DFT results

Ca$_4$Ir (space group I4$_1$/amd, #141) / r2SCAN meta-GGA / electric field gradient V$_{zz}$ at Ca -2.45 ×10²¹ V/m² / EFG asymmetry (Ca) 0.32 / magnitude of C$_Q$(Ca) 2.42 MHz / highest zero-field quadrupole resonance frequency of the Ca nuclei 0.513 MHz
cubic ZnS(110)/MgSiN$_2$(010) / r2SCAN+rVV10 / interface separation energy 0.86 J m⁻² / minimum atom–atom distance between film and substrate 1.98 angstrom / interface dipole potential step ΔV 0.72 eV
Ga$_2$AlAsSe$_2$S (space group Cm, #8) / PBE0-1/3 / atomic volume 24.0 Å³/atom
Ba$_2$ThSe$_4$ (space group Pbam, #55) / r2SCAN+rVV10 / κ$_{ph}$,a (300 K, r2SCAN BTE) 2.09 W/m-K / lattice thermal conductivity along the b axis at room temperature (BTE, r2SCAN) 1.77 W/m-K / κ$_{ph}$ ∥ c (300 K, BTE, r2SCAN) 3.30 W/m-K / phonon mean-free-path at a normalised accumulated thermal conductivity of 0.5 at room temperature (Peierls–Boltzmann equation, r²SCAN) 23.2 nm / direction-averaged phonon thermal conductivity of the isotopically pure crystal at room temperature from the Boltzmann transport equation with r2SCAN 2.42 W/m-K / four-phonon scattering rate of heat-carrying phonons normalized to their total rate at room temperature (Boltzmann equation, r2SCAN functional) 7.7 %
cation-ordered orthorhombic zinc titanium nitride / r2SCAN meta-GGA / shortest Ti–N bond length 1.92 angstrom / shortest Zn–N bond length 2.04 angstrom
scottyite (BaCu$_2$Si$_2$O$_7$), at 300 K / r2SCAN meta-GGA / phonon thermal conductivity (κ$_{ph}$) 3.5 W/m-K / k$_L$ (no isotope scattering) 3.6 W/m-K / lattice thermal conductivity at a grain size of 100 nm 2.6 W/m-K / phononic thermal diffusivity 1.6 mm²/s / volumetric specific heat at constant volume 2.23 MJ/(m³ K) / heat-capacity-weighted anharmonic linewidth (% of frequency) 1.6
3C-silicon carbide, B$_{C}$-Vac$_{Si}$ complex / HSE06 hybrid DFT (remark: B_C–v_Si(0) can rearrange into a lower defect; B_C–v_Si(-1) can rearrange into a lower defect) / (-1/0) acceptor level above the valence band 1.17 eV / (-1/0) acceptor level below the conduction band 1.06 eV
Zr$_4$CuO$_2$ (space group Cmcm, #63) / r2SCAN meta-GGA / shortest Zr–O bond length 2.21 angstrom / shortest Zr–Cu bond length 2.65 angstrom
BaO (barium oxide) (space group P6$_3$/mmc, #194) / r2SCAN+rVV10 / magnitude of C$_Q$(O) 0.222 MHz / highest zero-field quadrupole resonance frequency of the O nuclei 0.067 MHz
SrCaTi$_2$N$_4$ (space group P4mm, #99) / r2SCAN meta-GGA / energy above the convex hull 10 meV per atom / cohesive energy per atom 5.66 eV per atom / ρ$_{calc}$ 4.15 g/cm^3
Ca$_3$Mg$_2$In$_4$ (space group C2/m, #12) / r2SCAN meta-GGA / shear modulus G 28.3 GPa / Young's modulus E 68.2 GPa / Poisson ratio (ν) 0.21 / ρ$_{calc}$ 4.31 g/cm^3 / incompressibility K 37.2 GPa / universal anisotropic index 0.38
Ti$_3$CuZn$_2$ (space group P4mm, #99) / DFT (PBEsol) / atomic volume 14.6 Å³/atom
SrRuF6 (space group P-1) / HSE06 hybrid DFT / calculated smallest valence-to-conduction band separation at the same k-point 2.54 eV
Mg$_4$SSe$_2$Te (space group P$\bar{4}$m2, #115), -0.8% uniaxial strain along [110] / HSE06 hybrid DFT / calculated band gap E$_g$ 2.81 eV
Rb$_3$TiF$_7$ (space group P4/mbm, #127) / r2SCAN meta-GGA / mean net atomic charge of Rb from Bader analysis 0.92 e / mean net atomic charge of Ti from Bader analysis 2.53 e / mean net atomic charge of F from Bader analysis -0.75 e
Sr$_9$Co$_2$Mn$_5$O$_{21}$ (space group C2/c, #15) / r2SCAN+U / elastic stiffness C46 -2.5 GPa
BaMg5Ga3 (space group Cmcm) / r2SCAN meta-GGA / Ba-5d N(E$_F$) per eV per Ba atom 0.46 / Ga-4s N(E$_F$) per eV per Ga atom 0.036 / Ga-4p N(E$_F$) per eV per Ga atom 0.80
CuF$_2$ (copper(II) fluoride) (space group Cmce, #64), on the lattice of AuF2 / HSE06+D3(BJ) / net magnetization 0.33 μ_B/atom
In$_3$GaAlAs$_5$ (space group R3m, #160) / DFT-LDA / ΔE$_f$ -0.25 eV per atom
BaMo$_2$O$_5$(SeO$_3$)$_2$ (space group Cmc2$_1$, #36) / r2SCAN meta-GGA (remark: signs depend on the cell's orientation) / electronic contribution to the Pockels coefficient r$_{33}$ 3.29 pm/V / electronic contribution to the Pockels coefficient r$_{51}$ 0.17 pm/V / electronic contribution to the Pockels coefficient r$_{23}$ -0.28 pm/V / electronic contribution to the Pockels coefficient r$_{42}$ -0.27 pm/V / electronic contribution to the Pockels coefficient r$_{13}$ 0.15 pm/V
Mg$_5$Au$_2$In$_2$ (space group Cmce, #64) / r2SCAN meta-GGA / N(E$_F$) with SOC 0.36 per eV per atom
Eu$_2$Cu$_2$SiGe (space group P$\bar{6}$m2, #187), on the lattice of Ca2Cu2SiGe / DFT (PBEsol) / mean density of states in a window of roughly ±0.2 eV centred on E$_F$ 2.065 states/eV per atom / spin polarization P close to the Fermi level 70.43 % / largest local magnetic moment (spin contribution) 6.583 μB
SrAg$_2$F$_6$ (space group P2$_1$/m, #11) / r2SCAN meta-GGA / mean Bader atomic volume of silver 15.8 Å³ / mean Bader atomic volume of strontium 16.2 Å³ / mean Bader atomic volume of fluorine 14.1 Å³
LiBa$_3$IrO$_6$ (space group C2/c, #15) / r2SCAN meta-GGA / lattice vibrational free energy at 50 K 50 meV per atom / lattice vibrational free energy at 100 K 47 meV per atom / lattice vibrational free energy at 200 K 34 meV per atom / lattice vibrational free energy at 298 K 11 meV per atom / lattice vibrational free energy at 600 K -97 meV per atom / lattice vibrational free energy at 1000 K -298 meV per atom
BaBi (space group P63/mmc) / MACE-MPA-0 (machine-learned potential) / single-crystal elastic constant C44 14.75 GPa / isotropic Poisson ratio (VRH) 0.272
Nb$_6$WSi (space group Pm$\bar{3}$, #200), on the lattice of V6WSi / r2SCAN+rVV10 / calculated band gap E$_g$ 0.00 eV
MnMo2F12 (space group P-1) / r2SCAN+U+rVV10 / shear modulus G 13.1 GPa / Young's modulus E 32.4 GPa / Poisson ratio (ν) 0.24 / ρ$_{calc}$ 3.92 g/cm^3 / incompressibility K 20.3 GPa / universal anisotropic index 0.89
TiSi$_2$(001) (Fddd) deposited on Fe$_3$Al$_2$Si$_3$(001) / r2SCAN+rVV10 with HSE06 band edges (remark: this method failed a lab check: a barrier's change between two metals on one substrate) / Schottky barrier height for electrons 0.77 eV / Schottky barrier height for holes 0.24 eV
Li5Ta6Se12 (space group P-31m) / r2SCAN meta-GGA / shear modulus G 44 GPa / Young's modulus E 107 GPa
HfTa$_3$C$_4$ (space group Pm$\bar{3}$m, #221) / PBEsol+DMFT at 600 K with a fixed double counting / magnetic-ion contribution to the states at the poorer edge of the DMFT gap (0 if there is no gap or a wide band sets it) 0.00 %
ZnBeS2 (space group Pmc21), electrons / r2SCAN + spin-orbit coupling / maximum PF/τ at room temperature with a Seebeck coefficient of at least 100 μV/K in magnitude 10 ×10¹⁰ W/(m K² s) / maximum PF/τ at 600 K with a Seebeck coefficient of at least 100 μV/K in magnitude 43 ×10¹⁰ W/(m K² s)
LiPaVO$_5$ (space group C2/c, #15) / r2SCAN meta-GGA / local magnetic moment on Pa 0.07 μB / local magnetic moment on V 0.67 μB